DFT results

Formula, Symmetry, Case, Method, Result
CsRa2BiO5, No. 71, -, r2SCAN shifted to the HSE06 gap, refractive index n along [100] at λ = 589 nm 2.08; refractive index along the b axis at 589 nm 2.09; c-axis refractive index at 589 nm 2.16
SmCrS3, No. 62, -, r2SCAN and PBEsol+U, highest polar longitudinal optical phonon frequency 385 cm-1
MgZr3, No. 59, -, WC, average DOS within approximately ±0.2 eV of the Fermi level 0.982 states/eV per atom
PoSe2, No. 164, "temperature: 600, bands: hse06, carriers: electrons, doping: 19", r2SCAN's bands fitted to HSE06's (with spin-orbit coupling), band gap used in the calculation (HSE06 with spin-orbit coupling) 0.16 eV
K2NaAuO, No. 123, -, SOGGA11, theoretical minimum direct band gap 0.918 eV
x-Ca2SiO4, -, evaluated at temperature T = 300 K, r²SCAN, phonon frequency below which 50% of the heat is carried for a grain size of 100 nm 63 cm-1; phonon frequency below which 90% of the heat is carried for a grain size of 100 nm 288 cm-1
Ag2ZnGeTe4, No. 7, -, r2SCAN+rVV10, enthalpy of formation -0.18 eV atom⁻¹
GaAs/Al0.4375Ga0.5625As on GaAs(001), -, -, HSE06 with spin–orbit coupling, conduction band offset (Al0.4375Ga0.5625As relative to GaAs) 0.358 eV; valence band offset (GaAs relative to Al0.4375Ga0.5625As) 0.254 eV; theoretical bandgap of GaAs 1.30 eV; theoretical bandgap of Al0.4375Ga0.5625As 1.92 eV